Calculated properties

We ran DFT-HSE06 on rhombohedral ordered LiTa$_{0.125}$Nb$_{0.875}$O$_3$ (#146) and found that its theoretical VBM–CBM gap is 5.0 eV. When ZrNiGe4 (P4/mmm) is calculated with rMS-RPBEl, the theoretical VBM–CBM gap is 0.0 eV. We ran DFT-HSE06 on orthorhombic Cu1 Ga1 O4 Zn2 (#31) and found that its theoretical VBM–CBM gap is 1.2 eV. When orthorhombic ordered Sn$_{0.4}$Si$_{0.1}$Ge$_{0.5}$ (#44) (-3% biaxial strain in the (010) plane) is calculated with DFT (LDA), the theoretical VBM–CBM gap is 0.0 eV. When hexagonal Mg2 Ti1 Zn6 (#191) is calculated with DFT-PBEsol, the theoretical VBM–CBM gap is 0.0 eV. When tetragonal WP (tungsten phosphide) (#141) is calculated with DFT-PBEsol, the theoretical VBM–CBM gap is 0.0 eV. When WP (B31, Pnma) is measured, the band gap is 0 eV (a metal, no gap). When cubic Ir2 Se4 Zn1 (#227) is calculated with DFT-HSE06, the theoretical VBM–CBM gap is 1.6 eV. We ran DFT-HSE06 on tetragonal ordered Mg$_{0.2}$Hg$_{0.8}$S (#82) and found that its theoretical VBM–CBM gap is 1.2 eV. We ran DFT-HSE06 on FrPtTl (C2/m) and found that its theoretical VBM–CBM gap is 0.0 eV. When monoclinic Au5 Pd5 Y2 (#12) is calculated with DFT-r2SCAN, the theoretical VBM–CBM gap is 0.0 eV. We ran DFT-r2SCAN on La3Pd4Cu2 (C2/m) and found that its theoretical VBM–CBM gap is 0.0 eV. We ran DFT-HSE06 on rhombohedral Al1 Cu1 F6 (#148) and found that its theoretical VBM–CBM gap is 3.8 eV.